{"compound": "C10H8F3NO3S", "space_group": "No. 4", "method": "r2SCAN+rVV10", "conduction-band density-of-states effective mass [m_0]": 7.1, "electron effective density of states (Nc) at room temperature [per cm³]": 4.7e+20, "CB1–CB2 separation [eV]": 0.00, "effective hole mass [m_0]": 13, "mh* (DOS) [m_0]": 12, "effective valence band density of states (300 K) [per cm³]": 1.1e+21}
{"compound": "antifluorite Be2B", "method": "r2SCAN0", "shear modulus (isotropic average) [GPa]": 104, "tensile modulus (isotropic) [GPa]": 253, "Poisson's ratio (polycrystalline average)": 0.221, "elastic stiffness c11 [GPa]": 246, "elastic stiffness c12 [GPa]": 104, "elastic stiffness c13 [GPa]": 104, "experiment": "shear modulus = 123 GPa (ceramic, ultrasonic velocity)"}